Computed values

Co-Pt-Al compound CoPt2Al2 (Imm2), on the lattice of CoAg2Al2 by DFT (PBEsol) -> magnetic moment per atom 0.16 μB per atom